* BaAgCmSe3 [#63]: r2SCAN+rVV10 shifted to the HSE06 gap n(0) 2.61, high-frequency relative permittivity 6.81, refractive index at 589 nm 2.83, long-wavelength birefringence 0.072, optical birefringence at 589 nm 0.105, direct absorption onset at α = 1 μm⁻¹ 2.61 eV